Calculated properties

1. Zr₂GeAs₃ (space group P4̄m2): PET-MAD-S 1.6 (machine-learned potential) unit-cell volume (Z = 1) 115.1 Å³
2. Sr₂Rh₃Sn (space group R3̄m): r2SCAN meta-GGA unit-cell volume (hexagonal axes) 370.6 Å³, number of atoms in the cell 18
3. aluminium orthovanadate (space group P4̄2₁m): DFT (PBEsol) unit-cell volume (12 atoms) 115.8 Å³
4. La₃GeI₃ (space group I4₁32): r2SCAN+rVV10 unit-cell volume (Z = 8) 2023 Å³, volume per atom 36.13 Å³